Simulation summary

formula	symmetry	method	interband ε_2 at 3 eV	interband ε_2 at 5 eV
La₄Te₅Y	I4/m, tetragonal	r2SCAN+rVV10	1.9	9.5
LaRhCuSn2	P4/nmm	r²SCAN	10	8.1
Al₃RhSc₄	P4/mmm, tetragonal	r²SCAN	13	7.5
RhZn₆	Fm3̄m, cubic	r²SCAN	18	6.4